Calculated properties

Compound	Space group	Case	Functional	Result
NaCdSb	Pnma	temperature: 600	self-consistent phonons (a learned potential corrected by r2SCAN, on DFT's structure as the potential relaxed it when warm)	dynamical stabilization temperature (SCPH, r2SCAN-corrected potential) 0.0 K; anharmonicity score at 600 K for classical nuclei from SCPH with an r²SCAN-corrected ML potential 0.41
CaCd<sub>2</sub>Sb<sub>2</sub>	P-3m1, #164	temperature: 600	self-consistent phonons (a learned potential corrected by r2SCAN, on DFT's structure as the potential relaxed it when warm)	dynamical stabilization temperature (SCPH, r2SCAN-corrected potential) 0.0 K